Simulation summary

## PrPt in Pnma
optB86b-vdW results
volume of the conventional unit cell (Z = 4): 193.9 Å³
volume per atom: 24.24 Å³

## TaNb2N3 in P-6m2
rev-vdW-DF2 results
volume of the conventional unit cell: 64.96 Å³
number of atoms in the cell: 6